r2SCAN+U predicts that V₂LiK₃F₉ (space group C2/m, monoclinic) has a NN V–F separation of 1.95 Å, a NN Li–F separation of 2.05 Å and a NN K–F separation of 2.77 Å.